Simulation summary

With DFT (PBEsol), we obtain for ZrScSb (space group #129) a unit cell volume (Z = 2) of 130.2 Å³.